Task: estimate the r2SCAN, against HSE06's band edges result for Ge on P's site in Ca3Si2P4 (space group P21/c).
Answer: acceptor transition level relative to the valence band maximum 0.61 eV and trap depth of the deepest defect level, relative to the nearest band edge 0.61 eV

Q: What does r2SCAN with HSE06 band edges give for the O vacancy (VO) in orthorhombic Sr2ZnPdO5 (space group Cmc2_1, orthorhombic) (site 4a at 0 0.36 0.68)?
A: The number of unpaired electrons in the +1 charge state is 1 and the number of unpaired electrons in the 0 charge state is 0.00.

Q: What does DFT (r2SCAN) give for rhombohedral Ti4InC2 (space group R-3m, rhombohedral)?
A: The closest Ti–C contact distance is 2.10 angstrom and the closest Ti–In contact distance is 3.03 angstrom.

Q: What does DFT (r2SCAN) give for tetragonal Gd2MnN2 (space group I4/mmm, tetragonal)?
A: The magnetic moment is 2.2 μB/atom.

Task: estimate the DFT (r2SCAN) result for orthorhombic Th2Cd3Pb3 (space group Pmmm, orthorhombic).
Answer: thorium 6d density of states at the Fermi energy per eV per thorium atom 0.73, thorium 5f density of states at the Fermi energy per eV per thorium atom 0.45, cadmium 4d density of states at the Fermi energy per eV per cadmium atom 0.009, lead 6s density of states at the Fermi energy per eV per lead atom 0.036 and lead 6p density of states at the Fermi energy per eV per lead atom 0.36

Task: estimate the DFT (r2SCAN) result for Sr2Pt2In (space group C2/c).
Answer: closest Pt–Pt contact distance 2.69 angstrom, closest Pt–In contact distance 2.76 angstrom and closest Sr–Pt contact distance 3.21 angstrom

Q: What does HSE12s give for cubic CrAl12 (space group Im-3, cubic)?
A: The DOS within ~0.4 eV of EF is 0.309 states/eV per atom.

Q: What does DFT (r2SCAN) give for tetragonal CaF2 (space group P4_2/mnm, tetragonal)?
A: The G is 23.0 GPa, the Young's modulus (Y) is 62.3 GPa, the Poisson's ratio ν is 0.35, the theoretical density is 2.73 g/cm^3, the bulk modulus is 69.8 GPa and the universal anisotropy factor AU is 6.3.
Measurements on CaF2 (Fm-3m) find a Young's modulus of 111 GPa (polycrystal, conventional grain size). Measurements on CaF2 (fluorite, Fm-3m) find a shear modulus of 42.5 GPa, a Poisson's ratio of 0.29, a density of 3.181 g/cm³ (298 K) and a bulk modulus of 83 GPa.

Task: estimate the DFT (r2SCAN) result for In5Sb (space group P-62m).
Answer: indium 5s density of states at the Fermi energy per eV per indium atom 0.13, indium 5p density of states at the Fermi energy per eV per indium atom 0.36, antimony 5s density of states at the Fermi energy per eV per antimony atom 0.044 and antimony 5p density of states at the Fermi energy per eV per antimony atom 0.61

Task: estimate the DFT (r2SCAN) result for ZnGa14Sn (space group P4/mmm).
Answer: number of 3d electrons per zinc atom in filled states 10, Zn 3d-band center vs. EF (occupied states) -7.57 eV, number of 4s electrons per gallium atom in filled states 1.3, Ga 4s-band center vs. EF (occupied states) -5.18 eV, number of 4p electrons per gallium atom in filled states 1.8 and Ga 4p-band center vs. EF (occupied states) -4.42 eV

Q: What does r2SCAN+rVV10 give for FrHgCmSe3 (space group Cmcm)?
A: The atomic volume is 32 A^3/atom.

Q: What does hybrid DFT (HSE06) give for trigonal SrTiV2O8 (space group P-3m1, trigonal)?
A: The calculated Eg is 3.7 eV.

Task: estimate the DFT (r2SCAN) result for monoclinic Ce2NbReN6 (space group P2_1/c, monoclinic).
Answer: density of states at the Fermi energy including spin-orbit interaction 0.56 per eV per atom

Q: What does DFT (r2SCAN) give for La3AgO6 (space group P2/m)?
A: The formation energy from the elements is -2.9 eV per atom.

Q: What does MACE-MPA-0 (machine-learned potential) give for Y2Si3Al3 (space group Pmmm)?
A: The minimum optical phonon frequency ω_min at the Γ point (imaginary modes negative) is -125.5 cm^-1.

Task: estimate the DFT (r2SCAN) result for the Sm 3d core level of RbSmMgS3 (space group P21/m) (reference: fcc samarium, in space group 225).
Answer: XPS chemical shift 0.37 eV, initial-state contribution to the binding energy shift -1.45 eV and screening contribution to the core-level shift 1.82 eV